DFT results

DFT (r2SCAN) gives ErAl3(BO3)4 (space group R32) (remark: signs depend on the cell's orientation) an electrons' part of the Pockels coefficient (r11) of -0.70 pm/V and an electrons' part of the Pockels coefficient (r41) of 0.00 pm/V.
DFT (r2SCAN) gives monoclinic LuYO₃ (space group C2, No. 5) (remark: signs depend on the cell's orientation) an electrons' part of the Pockels coefficient (r32) of -0.03 pm/V, an electrons' part of the Pockels coefficient (r22) of -0.03 pm/V, an electrons' part of the Pockels coefficient (r43) of -0.03 pm/V, an electrons' part of the Pockels coefficient (r61) of 0.06 pm/V, an electrons' part of the Pockels coefficient (r12) of 0.06 pm/V and an electrons' part of the Pockels coefficient (r52) of 0.00 pm/V.
r2SCAN and r2SCAN+rVV10 gives rhombohedral Sr₁₄Sn₃As₁₂ (space group R3, No. 146) (remark: signs depend on the cell's orientation) an electrons' part of the Pockels coefficient (r33) of 0.57 pm/V, an electrons' part of the Pockels coefficient (r51) of 2.38 pm/V, an electrons' part of the Pockels coefficient (r22) of 1.24 pm/V, an electrons' part of the Pockels coefficient (r13) of 2.32 pm/V, an electrons' part of the Pockels coefficient (r11) of 0.41 pm/V and an electrons' part of the Pockels coefficient (r41) of 0.00 pm/V.